## crystalline Cu3W in contact with a-HfO2, interfacial oxygen 4.5 nm⁻²
r2SCAN with HSE06 band edges results
remark: a learned potential made the glass; doubtful
p-type Schottky barrier height: 3.242 eV

## IrMo in contact with a-SiO2
r2SCAN with HSE06 band edges results
remark: a learned potential made the glass; doubtful
p-type Schottky barrier height: 4.875 eV

## Ca3Sb on amorphous ZrO2
r2SCAN with HSE06 band edges results
remark: a learned potential made the glass; doubtful
p-type Schottky barrier height: 4.335 eV

## crystalline AlTa in contact with a-Al2O3
r2SCAN with HSE06 band edges results
remark: a learned potential made the glass; doubtful
p-type Schottky barrier height: 4.448 eV

## Rh3Mo in contact with a-SiO2
r2SCAN with HSE06 band edges results
remark: a learned potential made the glass; doubtful
p-type Schottky barrier height: 4.729 eV

## NbSn in contact with a-ZrO2
r2SCAN with HSE06 band edges results
remark: a learned potential made the glass; doubtful
p-type Schottky barrier height: 3.651 eV

## largely disordered AlBe in contact with a-ZrO2, interfacial oxygen 7 nm⁻²
r2SCAN with HSE06 band edges results
remark: a learned potential made the glass; doubtful
p-type Schottky barrier height: 4.402 eV

## crystalline Nb3Ti in contact with a-Al2O3, interfacial oxygen 7 nm⁻²
r2SCAN with HSE06 band edges results
remark: a learned potential made the glass; doubtful
p-type Schottky barrier height: 4.012 eV

## a-Be0.6Ta0.4O1.6/GaN
r2SCAN with hybrid band edges results
remark: a learned potential made the glass
VBO (hole barrier): 1.259 eV

## Ta3Sb in contact with a-HfO2
r2SCAN with HSE06 band edges results
remark: a learned potential made the glass; doubtful
p-type Schottky barrier height: 3.81 eV

## a-Ga0.5Hf0.5O1.5N0.17/GaN
r2SCAN with hybrid band edges results
remark: a learned potential made the glass
VBO (hole barrier): 0.601 eV

## a-La0.7Lu0.3O1.09N0.27/GaN
r2SCAN with hybrid band edges results
remark: a learned potential made the glass
VBO (hole barrier): -0.519 eV